First-principles data

InAl2As3 (Cc) was studied in SCAN0, where its median photon energy hν for optical transitions equals 5.772 eV.
Within r2SCAN meta-GGA, Ga₆As₃P₂Sb (Cm) (ε = +3% along [001], all other strain components zero) is found to have a median photon energy hν for optical transitions of 3.302 eV, an elastic strain energy of 8.768 meV/atom and a tension-positive uniaxial stress of 4.102 GPa.
BaPbTi₂O₆ (P4mm) (2/2 superlattice) was studied in MS2 (remark: doubtful), where its median photon energy hν for optical transitions equals 5.631 eV.